At the r²SCAN level, NiPtPdFe₃ [P4mm] (remark: not the ground state) shows a unit cell volume (6 atoms) of 79.28 Å³.
At the AM05 level, Al₂Bi₂BaO₇ [R32] shows a conventional cell volume (hexagonal axes, 36 atoms) of 652.3 Å³.
According to r²SCAN+rVV10, Pd₂Y₃Si₃ [Cmcm] has a unit cell volume of 622.4 Å³ and a number of atoms in the cell of 32.
At the r²SCAN+rVV10 level, InNd₃S₆ [Pnnm] shows a unit cell volume (Z = 4) of 912.4 Å³ and a volume per atom of 22.81 Å³.
At the PET-OMAD-S (machine-learned potential) level, Li2Sn3SiTe6 [C2/m] shows a cell volume V of 634.3 Å³ and a number of atoms in the cell of 24.
At the r²SCAN level, AlCo₂Fe₂ [R-3m] shows a cell volume (hexagonal axes, 30 atoms) of 342.9 Å³ and a volume per atom of 11.43 Å³.
At the r²SCAN level, hR24-WB₃ [R-3m] shows a volume of the unit cell (hexagonal axes) of 219.4 Å³, a number of formula units Z of 6 and a volume per atom of 9.140 Å³.
According to PET-OMAD-S+D3(BJ) (machine-learned potential), InScN₂ [R-3m] has a volume of the conventional unit cell (hexagonal axes) of 138.7 Å³ and a number of atoms in the cell of 12.